According to GGA-PBEsol, delafossite AgScO<sub>2</sub> has a CBM effective mass of 0.58 m0.
At the r²SCAN+rVV10 level, Cd1 F2 H6 N2 (C2/m, no. 12) shows a CBM effective mass of 0.47 m0.
At the r²SCAN level, Cu2 K1 P1 (I4<sub>1</sub>/amd, no. 141) shows a CBM effective mass of 0.23 m0.
At the r²SCAN level, CaGeSe2 (Pmc21) shows a CBM effective mass of 0.29 m0.
At the r²SCAN+rVV10 level, RaIF (P4/nmm) shows a CBM effective mass of 0.46 m0.
At the r²SCAN+rVV10 level, C<sub>10</sub>H<sub>7</sub>Br<sub>5</sub>O<sub>2</sub> (Cc, no. 9) shows a CBM effective mass of 2.50 m0.
At the r²SCAN+rVV10 level, Dy1 I6 Na3 (C2, no. 5) shows a CBM effective mass of 1.40 m0.
At the r²SCAN level, Cd3 Hg1 S2 Se1 Te1 (Cm, no. 8) shows a CBM effective mass of 0.08 m0.
According to vdW-DF2, Ba2 H3 N3 Sr4 (C2/m, no. 12) (+1.5% biaxial strain in the (010) plane) has a CBM effective mass of 0.59 m0.
At the GGA-PBEsol level, Bi1 Mg1 Na1 (R-3m, no. 166) (remark: doubtful: the gap is so narrow that the bands may be inverted) shows a CBM effective mass of 0.03 m0.
According to GGA-PBEsol, Au1 Cs1 Hg1 Se2 (Cmme, no. 67) has a CBM effective mass of 0.25 m0.
According to vdW-DF, CH<sub>4</sub> (I-43m, no. 217) (at 1 GPa) has a CBM effective mass of 0.66 m0.